Calculated properties

## GdP (Fm-3m)
r2SCAN results
E$_{f}$: -1.79 eV per atom

## Pb$_{11}$Ba$_{5}$F$_{32}$ (Pm)
PBE0 results
E$_{f}$: -2.91 eV per atom